DFT results

According to r²SCAN, Zr2TiInC (space group P4/mmm) has a PDOS(E_F) of zirconium 4d orbitals per eV per atom of Zr of 0.60, a PDOS(E_F) of titanium 3d orbitals per eV per atom of Ti of 0.86, a PDOS(E_F) of indium 5s orbitals per eV per atom of In of 0.004, a PDOS(E_F) of indium 5p orbitals per eV per atom of In of 0.054 and a PDOS(E_F) of carbon 2p orbitals per eV per atom of C of 0.050.
According to r2SCAN+rVV10, the thallium palladium selenide TlPdSe (space group C2/m) has a PDOS(E_F) of thallium 6s orbitals per eV per atom of Tl of 0.058, a PDOS(E_F) of thallium 6p orbitals per eV per atom of Tl of 0.13, a PDOS(E_F) of palladium 4d orbitals per eV per atom of Pd of 0.075 and a PDOS(E_F) of selenium 4p orbitals per eV per atom of Se of 0.067.
According to r²SCAN, La2Rh3PtGa4 (space group P-4m2) has a PDOS(E_F) of lanthanum 5d orbitals per eV per atom of La of 0.63, a PDOS(E_F) of lanthanum 4f orbitals per eV per atom of La of 0.088, a PDOS(E_F) of rhodium 4d orbitals per eV per atom of Rh of 0.42, a PDOS(E_F) of platinum 5d orbitals per eV per atom of Pt of 0.14, a PDOS(E_F) of gallium 4s orbitals per eV per atom of Ga of 0.054 and a PDOS(E_F) of gallium 4p orbitals per eV per atom of Ga of 0.42.
At the r²SCAN level, BaAg2Zn (space group R3m) shows a PDOS(E_F) of barium 5d orbitals per eV per atom of Ba of 0.82, a PDOS(E_F) of silver 4d orbitals per eV per atom of Ag of 0.037 and a PDOS(E_F) of zinc 3d orbitals per eV per atom of Zn of 0.005.
According to r²SCAN, the Ta-Mn-Pd compound TaMn2Pd8 (space group C2/m) has a PDOS(E_F) of tantalum 5d orbitals per eV per atom of Ta of 0.98, a PDOS(E_F) of manganese 3d orbitals per eV per atom of Mn of 0.25 and a PDOS(E_F) of palladium 4d orbitals per eV per atom of Pd of 0.27.
At the r²SCAN level, the strontium silver gallium germanide SrAgGaGe2 (space group I-4m2) shows a PDOS(E_F) of strontium 4d orbitals per eV per atom of Sr of 0.13, a PDOS(E_F) of silver 4d orbitals per eV per atom of Ag of 0.042, a PDOS(E_F) of gallium 4s orbitals per eV per atom of Ga of 0.094, a PDOS(E_F) of gallium 4p orbitals per eV per atom of Ga of 0.11, a PDOS(E_F) of germanium 4s orbitals per eV per atom of Ge of 0.029 and a PDOS(E_F) of germanium 4p orbitals per eV per atom of Ge of 0.19.
According to r²SCAN, Mn3FeGe2 (space group Ibam) has a PDOS(E_F) of manganese 3d orbitals per eV per atom of Mn of 0.73, a PDOS(E_F) of iron 3d orbitals per eV per atom of Fe of 0.75, a PDOS(E_F) of germanium 4s orbitals per eV per atom of Ge of 0.025 and a PDOS(E_F) of germanium 4p orbitals per eV per atom of Ge of 0.45.
At the r²SCAN level, the La-Rh-Sn compound La3RhSn3 (space group C2/m) shows a PDOS(E_F) of lanthanum 5d orbitals per eV per atom of La of 0.68, a PDOS(E_F) of lanthanum 4f orbitals per eV per atom of La of 0.066, a PDOS(E_F) of rhodium 4d orbitals per eV per atom of Rh of 0.61, a PDOS(E_F) of tin 5s orbitals per eV per atom of Sn of 0.021 and a PDOS(E_F) of tin 5p orbitals per eV per atom of Sn of 0.34.
At the r²SCAN level, the Y-Zn compound Y2Zn3 (space group Cmcm) shows a PDOS(E_F) of yttrium 4d orbitals per eV per atom of Y of 1.16 and a PDOS(E_F) of zinc 3d orbitals per eV per atom of Zn of 0.013.
According to r2SCAN+rVV10, the barium iridium copper nitride Ba2IrCuN (space group P4/mmm) has a PDOS(E_F) of barium 5d orbitals per eV per atom of Ba of 0.49, a PDOS(E_F) of iridium 5d orbitals per eV per atom of Ir of 0.33, a PDOS(E_F) of copper 3d orbitals per eV per atom of Cu of 0.036 and a PDOS(E_F) of nitrogen 2p orbitals per eV per atom of N of 0.16.
At the r²SCAN level, the V-Ni-Ga compound VNi6Ga (space group P4/mmm) shows a PDOS(E_F) of vanadium 3d orbitals per eV per atom of V of 0.17, a PDOS(E_F) of nickel 3d orbitals per eV per atom of Ni of 0.18, a PDOS(E_F) of gallium 4s orbitals per eV per atom of Ga of 0.012 and a PDOS(E_F) of gallium 4p orbitals per eV per atom of Ga of 0.13.
According to r²SCAN, ScZrGe4 (space group Amm2) has a PDOS(E_F) of scandium 3d orbitals per eV per atom of Sc of 0.44, a PDOS(E_F) of zirconium 4d orbitals per eV per atom of Zr of 0.42, a PDOS(E_F) of germanium 4s orbitals per eV per atom of Ge of 0.019 and a PDOS(E_F) of germanium 4p orbitals per eV per atom of Ge of 0.16.
At the r²SCAN level, MgZr2Pd9 (space group P4/mmm) shows a PDOS(E_F) of zirconium 4d orbitals per eV per atom of Zr of 0.45 and a PDOS(E_F) of palladium 4d orbitals per eV per atom of Pd of 0.26.
According to r²SCAN, CaPdTe (space group P63mc) has a PDOS(E_F) of calcium 3d orbitals per eV per atom of Ca of 0.001, a PDOS(E_F) of palladium 4d orbitals per eV per atom of Pd of 0.003, a PDOS(E_F) of tellurium 5s orbitals per eV per atom of Te of 0.001 and a PDOS(E_F) of tellurium 5p orbitals per eV per atom of Te of 0.005.
According to r²SCAN, the magnesium cobalt arsenide MgCoAs (space group Pnma) has a PDOS(E_F) of cobalt 3d orbitals per eV per atom of Co of 0.91, a PDOS(E_F) of arsenic 4s orbitals per eV per atom of As of 0.025 and a PDOS(E_F) of arsenic 4p orbitals per eV per atom of As of 0.29.
At the r²SCAN level, the V-Cr-Ir compound VCr2Ir3 (space group Cmmm) shows a PDOS(E_F) of vanadium 3d orbitals per eV per atom of V of 0.70, a PDOS(E_F) of chromium 3d orbitals per eV per atom of Cr of 0.61 and a PDOS(E_F) of iridium 5d orbitals per eV per atom of Ir of 0.44.
At the r²SCAN level, Rh4Si3P (space group Pm) shows a PDOS(E_F) of rhodium 4d orbitals per eV per atom of Rh of 0.19, a PDOS(E_F) of silicon 3p orbitals per eV per atom of Si of 0.10 and a PDOS(E_F) of phosphorus 3p orbitals per eV per atom of P of 0.10.
According to r²SCAN, the barium magnesium platinum oxide Ba3MgPt2O9 (space group P6_3/mmc) has a PDOS(E_F) of barium 5d orbitals per eV per atom of Ba of 0.064, a PDOS(E_F) of platinum 5d orbitals per eV per atom of Pt of 0.98 and a PDOS(E_F) of oxygen 2p orbitals per eV per atom of O of 0.42.
According to r²SCAN, the V-Cu-Zn-Al compound VCuZnAl (space group P4mm) has a PDOS(E_F) of vanadium 3d orbitals per eV per atom of V of 0.59, a PDOS(E_F) of copper 3d orbitals per eV per atom of Cu of 0.043, a PDOS(E_F) of zinc 3d orbitals per eV per atom of Zn of 0.007 and a PDOS(E_F) of aluminum 3p orbitals per eV per atom of Al of 0.19.
According to r²SCAN, ordered Mg0.5Zn1.5Al (space group C2/c) has a PDOS(E_F) of zinc 3d orbitals per eV per atom of Zn of 0.011 and a PDOS(E_F) of aluminum 3p orbitals per eV per atom of Al of 0.35.
According to r²SCAN, the samarium nickel silicide SmNiSi2 (space group Cmcm) has a PDOS(E_F) of samarium 5d orbitals per eV per atom of Sm of 0.53, a PDOS(E_F) of nickel 3d orbitals per eV per atom of Ni of 0.37 and a PDOS(E_F) of silicon 3p orbitals per eV per atom of Si of 0.21.
According to r²SCAN, the Sr-Ag-Zn compound Sr2Ag3Zn (space group Fmmm) has a PDOS(E_F) of strontium 4d orbitals per eV per atom of Sr of 0.60, a PDOS(E_F) of silver 4d orbitals per eV per atom of Ag of 0.030 and a PDOS(E_F) of zinc 3d orbitals per eV per atom of Zn of 0.005.
According to r²SCAN, the palladium copper germanide PdCu6Ge2 (space group Immm) has a PDOS(E_F) of palladium 4d orbitals per eV per atom of Pd of 0.21, a PDOS(E_F) of copper 3d orbitals per eV per atom of Cu of 0.088, a PDOS(E_F) of germanium 4s orbitals per eV per atom of Ge of 0.059 and a PDOS(E_F) of germanium 4p orbitals per eV per atom of Ge of 0.37.
According to r²SCAN, the Ta-V-Mo compound Ta6VMo5 (space group Immm) has a PDOS(E_F) of tantalum 5d orbitals per eV per atom of Ta of 0.40, a PDOS(E_F) of vanadium 3d orbitals per eV per atom of V of 0.80 and a PDOS(E_F) of molybdenum 4d orbitals per eV per atom of Mo of 0.58.
According to r²SCAN, YNi3AuB (space group P6/mmm) has a PDOS(E_F) of yttrium 4d orbitals per eV per atom of Y of 0.51, a PDOS(E_F) of nickel 3d orbitals per eV per atom of Ni of 0.41, a PDOS(E_F) of gold 5d orbitals per eV per atom of Au of 0.084 and a PDOS(E_F) of boron 2p orbitals per eV per atom of B of 0.33.
According to r²SCAN, the silver zinc indium antimonide Ag7Zn2InSb2 (space group Cmmm) has a PDOS(E_F) of silver 4d orbitals per eV per atom of Ag of 0.045, a PDOS(E_F) of zinc 3d orbitals per eV per atom of Zn of 0.010, a PDOS(E_F) of indium 5s orbitals per eV per atom of In of 0.11, a PDOS(E_F) of indium 5p orbitals per eV per atom of In of 0.41, a PDOS(E_F) of antimony 5s orbitals per eV per atom of Sb of 0.031 and a PDOS(E_F) of antimony 5p orbitals per eV per atom of Sb of 0.53.
At the r²SCAN level, the calcium palladium oxide CaPd2O4 (space group I4_1/a) shows a PDOS(E_F) of calcium 3d orbitals per eV per atom of Ca of 0.051, a PDOS(E_F) of palladium 4d orbitals per eV per atom of Pd of 0.86 and a PDOS(E_F) of oxygen 2p orbitals per eV per atom of O of 0.42.
According to r²SCAN, the V-Ni-Pt compound V5Ni4Pt (space group P4/mmm) has a PDOS(E_F) of vanadium 3d orbitals per eV per atom of V of 0.91, a PDOS(E_F) of nickel 3d orbitals per eV per atom of Ni of 0.66 and a PDOS(E_F) of platinum 5d orbitals per eV per atom of Pt of 0.22.
According to r²SCAN, the Rh-Pd-Sn compound RhPd3Sn2 (space group Pmc2_1) has a PDOS(E_F) of palladium 4d orbitals per eV per atom of Pd of 0.14, a PDOS(E_F) of rhodium 4d orbitals per eV per atom of Rh of 0.47, a PDOS(E_F) of tin 5s orbitals per eV per atom of Sn of 0.028 and a PDOS(E_F) of tin 5p orbitals per eV per atom of Sn of 0.22.
According to r²SCAN, Sc5Cu4Ga (space group P4/mmm) has a PDOS(E_F) of scandium 3d orbitals per eV per atom of Sc of 0.84, a PDOS(E_F) of copper 3d orbitals per eV per atom of Cu of 0.11, a PDOS(E_F) of gallium 4s orbitals per eV per atom of Ga of 0.021 and a PDOS(E_F) of gallium 4p orbitals per eV per atom of Ga of 0.30.
At the r²SCAN level, V2CrZn (space group P4/mmm) shows a PDOS(E_F) of vanadium 3d orbitals per eV per atom of V of 0.30, a PDOS(E_F) of chromium 3d orbitals per eV per atom of Cr of 0.15 and a PDOS(E_F) of zinc 3d orbitals per eV per atom of Zn of 0.007.
According to r²SCAN, Pt5CdGe (space group P4/mmm) has a PDOS(E_F) of platinum 5d orbitals per eV per atom of Pt of 0.62, a PDOS(E_F) of cadmium 4d orbitals per eV per atom of Cd of 0.027, a PDOS(E_F) of germanium 4s orbitals per eV per atom of Ge of 0.065 and a PDOS(E_F) of germanium 4p orbitals per eV per atom of Ge of 0.37.